First-principles data

Formula; Symmetry; System; Theory; Result; experimental value
F6 Mg1 Rb1 Tl1; Imma, #74; spin polarisation off; DFT-r2SCAN; "crystallographic density D_x 4.59 g/cm³; cohesive energy E_c 3.94 eV/atom"; -
Cu2 Li1 Ta1 Te4; P-42m, #111; -; r²SCAN+rVV10; "crystallographic density D_x 6.37 g/cm³; signed distance to the hull of all other phases (positive above) 53 meV/atom; cohesive energy E_c 3.95 eV/atom"; -
PbZrS3; Pnma; -; DFT-r2SCAN; "crystallographic density D_x 5.58 g/cm³; signed distance to the hull of all other phases (positive above) 40 meV/atom; cohesive energy E_c 4.79 eV/atom"; -
Al2 Ca1 La1; Fm-3m, #225; -; DFT-r2SCAN; "crystallographic density D_x 3.63 g/cm³; signed distance to the hull of all other phases (positive above) 107 meV/atom; cohesive energy E_c 3.60 eV/atom; Fermi-level density of states 0.65 per eV per atom"; -
Li7 O6 Sb1; R3, #146; -; DFT-r2SCAN; "crystallographic density D_x 3.44 g/cm³; signed distance to the hull of all other phases (positive above) 23 meV/atom; cohesive energy E_c 4.19 eV/atom"; -
Co1 Cu1 F6 Na2; P-1, #2; -; DFT-r2SCAN; "crystallographic density D_x 4.05 g/cm³; signed distance to the hull of all other phases (positive above) 1 meV/atom; cohesive energy E_c 4.04 eV/atom"; -
alpha-Ag2CO3; -; -; r²SCAN+D4; "crystallographic density D_x 6.03 g/cm³; signed distance to the hull of all other phases (positive above) 48 meV/atom"; Ag2CO3 (P21/m): density = 6.077 g/cm³ (298 K)
RbMn3CrS4; P2; -; DFT-r2SCAN; "crystallographic density D_x 3.14 g/cm³; signed distance to the hull of all other phases (positive above) 39 meV/atom; cohesive energy E_c 3.95 eV/atom"; -
Cr1 Mn2 O6 Ta1; R3, #146; -; r²SCAN+U; crystallographic density D_x 6.66 g/cm³; -
Ta4Mo5; P-3m1; -; DFT-r2SCAN; "crystallographic density D_x 13.45 g/cm³; signed distance to the hull of all other phases (positive above) -92 meV/atom; cohesive energy E_c 6.86 eV/atom; Fermi-level density of states 0.50 per eV per atom"; -
Ba2 Co1 Mn1 O6; C2/m, #12; -; r²SCAN+U; "crystallographic density D_x 6.27 g/cm³; signed distance to the hull of all other phases (positive above) 41 meV/atom; Fermi-level density of states 0.27 per eV per atom"; -
Mg2 O6 Pb1 Sn1; R-3, #148; -; r²SCAN+rVV10; "crystallographic density D_x 6.72 g/cm³; signed distance to the hull of all other phases (positive above) 20 meV/atom; cohesive energy E_c 4.83 eV/atom"; -
Bi2 Br1 La1 O4; P4/mmm, #123; -; r²SCAN+rVV10; "crystallographic density D_x 7.99 g/cm³; signed distance to the hull of all other phases (positive above) -72 meV/atom; cohesive energy E_c 4.95 eV/atom"; -
Ni2 P1 Ta1; Pnma, #62; -; DFT-r2SCAN; "crystallographic density D_x 11.15 g/cm³; signed distance to the hull of all other phases (positive above) 31 meV/atom; cohesive energy E_c 5.79 eV/atom; Fermi-level density of states 0.34 per eV per atom"; -
Al3 Pd2 Y1; P6/mmm, #191; -; DFT-r2SCAN; "crystallographic density D_x 6.08 g/cm³; signed distance to the hull of all other phases (positive above) -35 meV/atom; cohesive energy E_c 4.76 eV/atom; Fermi-level density of states 0.38 per eV per atom"; -
Na4O(O2); C2/m; -; r²SCAN+rVV10; "crystallographic density D_x 2.47 g/cm³; signed distance to the hull of all other phases (positive above) 44 meV/atom; cohesive energy E_c 3.12 eV/atom"; -
Co1 F3; Pbam, #55; -; r²SCAN+U; "crystallographic density D_x 3.62 g/cm³; signed distance to the hull of all other phases (positive above) 14 meV/atom"; Co1 F3 (phase not stated): density = 3.88 g/cm³ (hexagonal crystals)
C1 S3 U5; P63/mcm, #193; spin polarisation off; DFT-r2SCAN; "crystallographic density D_x 13.78 g/cm³; cohesive energy E_c 5.66 eV/atom; Fermi-level density of states 1.852 per eV per atom"; -
F1 Mg1 Rb1 S1; I-4m2, #119; -; r²SCAN+rVV10; "crystallographic density D_x 3.49 g/cm³; signed distance to the hull of all other phases (positive above) 190 meV/atom; cohesive energy E_c 3.88 eV/atom"; -
double perovskite Ba2ScNbO6; Fm-3m; -; r²SCAN+rVV10; "crystallographic density D_x 6.10 g/cm³; signed distance to the hull of all other phases (positive above) -93 meV/atom; cohesive energy E_c 6.75 eV/atom"; -
Cu1 Fe1 Se2; I-42d, #122; -; DFT-r2SCAN; "crystallographic density D_x 5.46 g/cm³; signed distance to the hull of all other phases (positive above) 29 meV/atom; cohesive energy E_c 3.76 eV/atom"; density = 5.45 g/cm³ (eskebornite, X-ray density)
Br6 Mo2 O1 Rb2; I4/mmm, #139; -; r²SCAN+U+rVV10; crystallographic density D_x 4.12 g/cm³; -
Au2 Ca1; Fd-3m, #227; -; DFT-PBE; "crystallographic density D_x 11.00 g/cm³; signed distance to the hull of all other phases (positive above) 93 meV/atom; cohesive energy E_c 3.29 eV/atom; Fermi-level density of states 0.59 per eV per atom"; -
PtRh2O4; Pm; -; DFT-r2SCAN; "crystallographic density D_x 9.96 g/cm³; signed distance to the hull of all other phases (positive above) 92 meV/atom; cohesive energy E_c 4.72 eV/atom; Fermi-level density of states 0.31 per eV per atom"; -
TaSiC2; P-4m2; -; DFT-PBEsol; "crystallographic density D_x 7.975 g/cm³; average nearest-neighbor distance 1.963 Å; unit cell dimension a 3.222 Å; lattice parameter c 9.348 Å; average distance from the Ta site to its 4 nearest neighbors 2.064 Å"; -
LuIr2Ge2; I4/mmm; -; r²SCAN+rVV10; "crystallographic density D_x 13.77 g/cm³; signed distance to the hull of all other phases (positive above) 99 meV/atom; cohesive energy E_c 6.33 eV/atom; Fermi-level density of states 0.32 per eV per atom"; -
Al2 Cs2 O10 Sn3; C2/m, #12; -; DFT-r2SCAN; "crystallographic density D_x 6.11 g/cm³; signed distance to the hull of all other phases (positive above) 85 meV/atom; cohesive energy E_c 4.96 eV/atom"; -
Be2AsI; Pmmn; -; r²SCAN+rVV10; "crystallographic density D_x 4.25 g/cm³; cohesive energy E_c 3.37 eV/atom"; -
Au3 Bi2 Na1 Rb2; P2/m, #10; -; r²SCAN+rVV10; "crystallographic density D_x 8.25 g/cm³; cohesive energy E_c 2.78 eV/atom"; -
C1 N1 Rb1 S1; R3m, #160; -; r²SCAN+rVV10; "crystallographic density D_x 2.53 g/cm³; signed distance to the hull of all other phases (positive above) 87 meV/atom; cohesive energy E_c 4.58 eV/atom"; -
K2 O2; Cmce, #64; -; DFT-r2SCAN; "crystallographic density D_x 2.44 g/cm³; cohesive energy E_c 3.03 eV/atom"; density = 2.4 g/cm³
Ba1 Pt1 Sn1; P213, #198; -; DFT-r2SCAN; "crystallographic density D_x 8.20 g/cm³; signed distance to the hull of all other phases (positive above) -92 meV/atom; cohesive energy E_c 4.62 eV/atom; Fermi-level density of states 0.20 per eV per atom"; -